DFT results

Formula; Symmetry; Case; experiment; Method; Remark; Result
(I2)(AsF6); C2/m; -; -; r²SCAN+rVV10; -; heat of formation -1.79 eV atom⁻¹
LiVS3; Cm; -; -; optB88-vdW; without LO-TO splitting; highest optical phonon frequency at Γ 539 cm⁻¹
SrAgAs (10-11) surface; P6_3/mmc; a half-occupied layer of Sr termination above Ag, from the bulk band edges; -; r2SCAN meta-GGA; -; surface electron affinity χ 2.30 eV
FeCu7; Fm-3m; -; -; r²SCAN+rVV10; not the ground state; "average DOS within approximately ±0.2 eV of the Fermi level 0.822 states/eV per atom; spin polarization P close to the Fermi level -64.42 %; maximum site-projected spin moment 2.966 μ_B"
Ni5PtZn6; Cmmm; -; -; r2SCAN meta-GGA; -; "average net Bader charge per Ni atom -0.19 e; average net Bader charge per Pt atom -0.94 e; average net Bader charge per Zn atom 0.31 e"
FeVO4; P-1; -; FeVO4 (phase I, P-1): band gap = 2.1 eV; r²SCAN+U+rVV10; -; calculated Eg^dir 2.55 eV
TeS; P1; electrons; -; HSE06+SOC; -; "thermopower S with 1e+18 carriers/cm³ at 600 K -543 μV K⁻¹; thermopower S with 1e+19 carriers/cm³ at 600 K -347 μV K⁻¹; thermopower S with 1e+20 carriers/cm³ at 600 K -173 μV K⁻¹; thermopower S with 1e+21 carriers/cm³ at 600 K -94 μV K⁻¹"
Tl3Sc2PuS6; C2/m; -; -; r2SCAN meta-GGA; -; "distance to the convex hull 11 meV/atom; cohesion energy 4.51 eV atom⁻¹; mass density 6.39 g cm⁻³; heat of formation with spin-orbit effects included -1.524 eV atom⁻¹"
Mg4Sb2O9; P-3c1; vacancy on the O sublattice (VO), site 6f at 0.29 0 0.25, in the growth that favours it most; -; r²SCAN with HSE06 band edges; -; "ΔEf(q = +2) with the Fermi energy at the VBM -2.84 eV; ΔEf(q = +1) with the Fermi energy at the VBM -0.09 eV; ΔEf(q = 0) with the Fermi energy at the VBM 3.01 eV; ΔEf(q = -1) with the Fermi energy at the VBM 7.72 eV; ΔEf(q = -2) with the Fermi energy at the VBM 12.99 eV"
Rb3VO(CO3)(O2)2; Cm; at 300 K; -; r2SCAN meta-GGA; -; "lattice contribution to the thermal conductivity along a within one grain of size 100 nm 0.59 W/(m K); lattice thermal conductivity along the b axis within a single 100 nm grain 0.64 W/(m K); c-axis lattice thermal conductivity of a single 100 nm grain 0.78 W/(m K)"
film of magnesium silicide (111) (Fm-3m) on titanium dioxide (112) (I4_1/amd); -; -; -; r²SCAN+rVV10 with HSE06 band edges; -; "VBM of Mg2Si relative to TiO2 3.45 eV; CBM of Mg2Si relative to TiO2 0.39 eV"
Ni3Ga; Pm-3m; double counting: fixed, bands: pbesol, kelvin: 600; -; PBEsol+DMFT at 600 K with a fixed double counting; -; DMFT magnetic-ion character of the band-edge states (lesser of the two edge values, 0 if there is no gap or a broad band defines it) 0.00 %
Hf4ZrC2N3; C2/m; -; -; r2SCAN meta-GGA; -; cell volume per atom 12.1 Å³/atom
BaCaWF7; P21/c; -; -; r²SCAN+U; -; "Ca quadrupolar coupling magnitude 1.56 MHz; highest ν_NQR(Ca) 0.318 MHz; main component Vzz of the EFG tensor at W -7.19 ×10²¹ V/m²; asymmetry parameter η of the W EFG tensor 0.85"
YB6; Pm-3m; -; -; r2SCAN meta-GGA; -; cell volume per atom 9.8 Å³/atom
glassy Hf19.8La8Ti6.9O65.3; -; -; -; r²SCAN+rVV10; a learned potential made the glass; "ρ 7.608 g cm⁻³; elastic modulus (E) 115 GPa; ⟨CN_cation⟩ 6.41; average bond distance 2.182 Å; formation energy per atom -3.68 eV atom⁻¹"
KPbPS4; Pnma; -; -; r²SCAN+rVV10; -; "main component Vzz of the EFG tensor at K 1.74 ×10²¹ V/m²; asymmetry parameter η of the K EFG tensor 0.25; K quadrupolar coupling magnitude 2.54 MHz; highest ν_NQR(K) 1.28 MHz; main component Vzz of the EFG tensor at Pb 15.0 ×10²¹ V/m²; asymmetry parameter η of the Pb EFG tensor 0.52"
A15 V3Ge; Pm-3n; -2.4% uniaxial strain along [110]; -; DFT (PBEsol); -; lowest zone-centre optic mode frequency (negative when imaginary) 121.9 cm⁻¹
Cs4PuF10; I4/m; -; -; HSE06 hybrid DFT; -; calculated single-spin-channel band gap 5.64 eV
TlAgHg2Cl6; C2/c; -; -; r²SCAN+rVV10; -; calculated Eg^dir (with SOC) 2.43 eV
TiO2(B); C2/m; +1% uniaxial strain along [010]; unstrained TiO2 (anatase, I41/amd): smallest direct gap = 3.5 eV; SCAN0; -; calculated minimum direct band gap 5.637 eV
ScTiRu; P-62m; -; -; BEEF-vdW; -; average DOS within approximately ±0.2 eV of the Fermi level 1.200 states/eV per atom
MoGe2; P6_222; -; -; DFT (PBEsol); -; largest normal-mode wavenumber at the simulation cell's Brillouin-zone center 252.1 cm⁻¹
NaLi3SiO4; I4_1/a; N on the O site (NO), site 16f at 0.05 0.42 0.7; -; r²SCAN with HSE06 band edges; -; "unpaired electron count at charge +1 2; unpaired electron count at charge 0 1; unpaired electron count at charge -1 0.00"
AgIn3P2Te2; P-4m2; Ge substituting for P, 1 in 8; -; r2SCAN meta-GGA; -; substitution energy 1.02 eV
Sr2Zn2O2SeS; P3m1; vacancy on the O sublattice (VO), site 1c at 2/3 1/3 0.94, in the growth that favours it most; -; r²SCAN with HSE06 band edges; further charges may be stable; "ΔEf(q = +2) with the Fermi energy at the VBM -1.09 eV; ΔEf(q = +1) with the Fermi energy at the VBM 0.05 eV; ΔEf(q = 0) with the Fermi energy at the VBM 1.61 eV"
MoCr3N; Pm-3m; -; -; r2SCAN meta-GGA; -; incompressibility 177 GPa
RuAsTe; P21/c; O on Te's site; -; r²SCAN with HSE06 band edges; further charges may be stable; "transition level (2+/0) above Ev 0.18 eV; transition level (2+/0) below Ec 1.45 eV; acceptor level (0/-) above Ev 1.35 eV; acceptor level (0/-) below Ec 0.29 eV"
Sc4CoPd; C2/c; -; -; r2SCAN meta-GGA; -; "Bader volume averaged over Sc sites 14.3 Å3; Bader volume averaged over Co sites 25.9 Å3; Bader volume averaged over Pd sites 36.9 Å3"
CaY5Mg4; P4/mmm; -; -; r2SCAN meta-GGA; -; cell volume per atom 29.7 Å³/atom
Sr2SBr2; P-3m1; -; -; r²SCAN+rVV10; -; calculated electronic band gap of an unsupported layer 4.16 eV
MnP-type NiSi; Pnma; +1.5% uniaxial strain along [010]; -; DFT (PBEsol); -; "total EPC strength λ 0.190; conduction-electron mean free path at room temperature 16.73 nm"